DFT results

Calculations on Cu2Al4AsPSe4 [C222] with DFT (r2SCAN) yield a cell volume V (Z = 2) of 518.5 Å³. With r2SCAN+U, we obtain for V2CrO6 [Pc, no. 7] a unit cell volume (Z = 2) of 178.9 Å³. With DFT (PBEsol), we obtain for InSiCN [P3m1, no. 156] a volume of the conventional unit cell (4 atoms) of 49.98 Å³. With MACE-MPA-0 (machine-learned potential), we obtain for NbTiS4 [Cmmm, no. 65] a volume of the conventional unit cell of 241.1 Å³ and a number of atoms in the cell of 12. With DFT (r2SCAN), we obtain for TiCa2SiO6 [Fm-3m, no. 225] a volume of the unit cell of 407.2 Å³, a number of formula units Z of 4 and a volume per atom of 10.18 Å³. With r2SCAN+rVV10, we obtain for Tl3Cs2I7 [Amm2, no. 38] a conventional cell volume of 1096 Å³ and a number of atoms in the cell of 24. With r2SCAN+rVV10, we obtain for Bi4AlIn3 [P-43m, no. 215] a unit cell volume (8 atoms) of 265.4 Å³ and a volume per atom of 33.17 Å³. Calculations on ZrSiO4 [Cmc21, no. 36] with MACE-MPA-0 (machine-learned potential) yield a unit cell volume (24 atoms) of 579.9 Å³. Calculations on HgCd4S2Se3 [Cm, no. 8] with PET-MAD-S 1.6 (machine-learned potential) yield a cell volume V of 551.2 Å³, a number of formula units Z of 2 and a volume per atom of 27.56 Å³. Calculations on Cr3Ba2As2O2 [I4/mmm, no. 139] with DFT (r2SCAN) yield a cell volume of 345.1 Å³, a number of formula units Z of 2 and a volume per atom of 19.17 Å³. Calculations on SnCu2Se2S [Cc, no. 9] with hybrid DFT (HSE06) yield a unit cell volume (Z = 4) of 540.0 Å³. Calculations on ZnNaRbF6 [P312, no. 149] with r2SCAN+SOC yield a cell volume (9 atoms) of 157.2 Å³. With DFT (r2SCAN), we obtain for Al4Fe3Mn2 [P-3m1, no. 164] a conventional cell volume (9 atoms) of 117.7 Å³. Calculations on HfCuSi [Pnma] with DFT (r2SCAN) yield a volume of the conventional unit cell (Z = 4) of 179.8 Å³. With MACE-MPA-0 (machine-learned potential), we obtain for TaBiSr2O6 [P4/mmm, no. 123] a cell volume (10 atoms) of 156.4 Å³. With WC, we obtain for Na3P [Pm-3m, no. 221] a unit cell volume of 164.5 Å³ and a number of atoms in the cell of 4. With DFT (r2SCAN), we obtain for Cu2Mg [I41/amd, no. 141] a unit-cell volume of 168.5 Å³ and a number of formula units Z of 4. With DFT (PBEsol), we obtain for Pd5Mn2Si [Pbam, no. 55] (remark: not the ground state) a unit cell volume of 225.5 Å³ and a number of atoms in the cell of 16. With DFT (r2SCAN), we obtain for Ca4Si5Ge3 [R3m, no. 160] a unit cell volume (hexagonal axes, 36 atoms) of 826.7 Å³. Calculations on K2InAlSe4 [I-4] with DFT (r2SCAN) yield a volume of the conventional unit cell of 490.6 Å³ and a number of formula units Z of 2. Calculations on CdRb2GeTe4 [I-42m, no. 121] with DFT (PBEsol) yield a cell volume V of 545.5 Å³, a number of atoms in the cell of 16 and a volume per atom of 34.09 Å³. Calculations on CsCl-type BeNi with DFT (r2SCAN) yield a unit-cell volume of 17.47 Å³, a number of atoms in the cell of 2 and a volume per atom of 8.735 Å³. Calculations on AlGaAsSb [Pmm2, no. 25] with rSCAN (remark: doubtful: the cell isn't fully relaxed) yield a volume of the unit cell of 103.8 Å³ and a number of atoms in the cell of 4. With DFT (PBE), we obtain for beta-V2H [C2/m, no. 12] a cell volume V of 57.89 Å³ and a number of formula units Z of 2. Calculations on Ti2Hf2CN3 [R-3m, no. 166] with DFT (PBEsol) yield a cell volume (hexagonal axes) of 253.9 Å³, a number of atoms in the cell of 24 and a volume per atom of 10.58 Å³. Calculations on AuAg3Ta6 [Amm2, no. 38] with DFT (r2SCAN) yield a cell volume of 350.5 Å³, a number of formula units Z of 2 and a volume per atom of 17.52 Å³. Calculations on ZnMgSe2 [R3m, no. 160] with DFT (r2SCAN) yield a volume of the conventional unit cell (hexagonal axes, 12 atoms) of 293.2 Å³. Calculations on SrCsH2F [P4/mmm, no. 123] with DFT (r2SCAN) yield a unit cell volume of 112.0 Å³ and a number of formula units Z of 1. Calculations on rock-salt BaS [Fm-3m] with HSE06+D3 yield a unit cell volume (Z = 4) of 251.4 Å³. With PBE+U, we obtain for Cr2CsF6 [C2/m, no. 12] a volume of the conventional unit cell of 611.6 Å³ and a number of atoms in the cell of 36. Calculations on Mo2CaSrO8 [I-4, no. 82] with BEEF-vdW yield a unit cell volume of 350.8 Å³ and a number of formula units Z of 2. With DFT (PBEsol), we obtain for BaSn2 [P63/mmc] a unit-cell volume (6 atoms) of 207.8 Å³ and a volume per atom of 34.63 Å³.